Simulation summary

- SrH2 (space group P63/mmc): r2SCAN Sr-site Vzz 8.76 ×10²¹ V/m², ηQ(Sr) 0.00, modulus of the strontium nuclear quadrupole coupling e²Qq/h 64.6 MHz, highest nuclear quadrupole resonance frequency of strontium 10.8 MHz
- cubic intermetallic Ti3Zn (space group No. 221): r2SCAN B0 108 GPa
- PdCuAuZn (space group F-43m), 197Au Mössbauer spectrum: r2SCAN Au Mössbauer ΔEQ 0.00 mm/s
- CdTc2O8 (space group P-3m1): r2SCAN+rVV10 energy spacing of the two uppermost valence bands 0.00 eV
- hexagonal Ba2RhTaO6 (barium rhodium tantalum oxide) (space group No. 194): r2SCAN highest LO frequency of the IR-active modes 846 1/cm
- monoclinic LiAg5Cl6 (lithium silver chloride) (space group No. 12): r2SCAN Ag 4d orbital occupancy per atom 9.9, occupied Ag 4d band center relative to the valence band maximum -2.16 eV, Cl 3p orbital occupancy per atom 5.6, occupied Cl 3p band center relative to the valence band maximum -3.32 eV
- monoclinic SrNi2P3 (strontium nickel phosphide) (space group No. 14): r2SCAN average Bader volume of Sr 19.9 Å^3, average Bader volume of Ni 15.6 Å^3, average Bader volume of P 20.5 Å^3
- monoclinic MoAl31Sb8As24 (space group No. 8): HSEsol ρ_calc 3.98 g cm⁻³, ΔE vs. competing phases 76 meV per atom
- TlIn2F7 (space group Cmmm): r2SCAN c-axis hole mass mh,c 3.8 m_e, hole effective mass along the b axis 3.8 m_e, a-axis hole effective mass 12 m_e
- orthorhombic BiIn2S4 (bismuth indium sulfide) (space group No. 74): HSE06 + SOC S (undoped, τ ∝ 1/DOS, 300 K) 11 μV/K, S (undoped, τ ∝ 1/DOS, 600 K) 20 μV/K, S (undoped, τ ∝ 1/DOS, 900 K) 28 μV/K
- (010) orthorhombic TlGeI3 surface (space group No. 62), 6.5-Å-thick slab: HSE06 calculated smallest direct gap 2.797 eV
- triclinic BaGa2GeTe5 (space group No. 2): r2SCAN ρ_calc 5.26 g cm⁻³, atomization energy per atom 3.26 eV per atom